Simulation summary

formula; space group; functional; volume of the unit cell (hexagonal axes, Z = 3) [Å³]; volume per atom [Å³]
Sn2SBr2; R-3m; LDA; 413.3; 27.55